crystal & space group & system & method & remark & result \\
\hline
NiIrSi (nickel iridium silicide) & Pnma & - & r2SCAN meta-GGA & - & magnetization M 0.0 μ_B/atom \\
Cu6MnTaSe8 (copper manganese tantalum selenide) & F-43m & evaluated at temperature T = 300 K & r2SCAN meta-GGA & - & cubic anharmonic force as a percentage of the harmonic force at classical thermal displacements 21; four-phonon percentage of the total scattering rate of heat-carrying phonons 17; off-diagonal contribution to lattice thermal conductivity in percent 2 \\
NaBaAgSnTe3S & P1 & - & HISS & - & calculated energy gap 1.9 eV \\
Co3RuAl4 & P4/mmm & - & r2SCAN meta-GGA & - & C11 314 GPa; C12 102 GPa; C13 116 GPa; C33 350 GPa; C44 146 GPa; C66 151 GPa \\
ScAl2Si (scandium aluminum silicide) & I-4m2 & - & MACE-MPA-0 (machine-learned potential) & - & min. optical phonon freq. at Γ (imag. as negative) 48.81 cm⁻¹ \\
C6H16F4N2Si & P21 & - & r2SCAN+rVV10 & - & C46 -0.2 GPa \\
YInS2 (yttrium indium sulfide) & R-3m & - & optB88-vdW & - & heat of formation -1.7 eV atom⁻¹ \\
Ca3Cu4Si2 (calcium copper silicide) & C2/m & - & r2SCAN meta-GGA & - & C11 89.9 GPa; C12 37.3 GPa; C13 36.4 GPa; C22 128 GPa; C23 44.1 GPa; C33 88.5 GPa \\
Nb2PtZn3 & P63/mmc & - & r2SCAN meta-GGA & - & electric field gradient V_zz at Nb 4.46 ×10²¹ V/m²; η_Q(Nb) 0.00; Nb NQCC (absolute value) 34.5 MHz; frequency of the uppermost Nb NQR line 5.75 MHz; electric field gradient V_zz at Zn 3.03 ×10²¹ V/m²; η_Q(Zn) 0.66 \\
Li2AgF6 (lithium silver fluoride) & P42/mnm & - & r2SCAN meta-GGA & - & E(VB) − E(VB−1) in the spin channel of the valence-band maximum 0.00 eV \\
La4Sn2Bi & I-42d & - & r2SCAN meta-GGA & - & electronic DOS at the Fermi energy 0.81 per eV per atom \\
LaFeSi & P4/nmm & - & revTPSS & - & volume per atom 19 Å3/atom \\
Rb4U3PuO12 (rubidium uranium plutonium oxide) & C2/m & - & r2SCAN+U & - & magnetization M 0.0 μ_B/atom \\
Ag2TiTe3O12 & C2/m & - & r2SCAN meta-GGA & has imaginary modes & high-frequency dielectric constant 4.15; refractive index 2.04; Δn 0.144; optical reflectivity at photon energies below E_g 0.117; α_e 31.8 Å³ per formula unit; wavenumber of the highest-lying longitudinal polar phonon 825 cm⁻¹ \\
Y2Ti2Ge2C & I4/mmm & - & r2SCAN meta-GGA & - & electric field gradient V_zz at Y -6.03 ×10²¹ V/m²; η_Q(Y) 0.00; electric field gradient V_zz at Ti -12.0 ×10²¹ V/m²; η_Q(Ti) 0.02; Ti NQCC (absolute value) 71.5 MHz; frequency of the uppermost Ti NQR line 15.3 MHz \\
farringtonite-type MgCo2(PO4)2 & - & - & r2SCAN+U & - & per-axis rms displacement of Mg atoms from equilibrium at 0 K 0.053 Å; per-axis rms displacement of Co atoms from equilibrium at 0 K 0.042 Å; per-axis rms displacement of P atoms from equilibrium at 0 K 0.040 Å; per-axis rms displacement of O atoms from equilibrium at 0 K 0.058 Å \\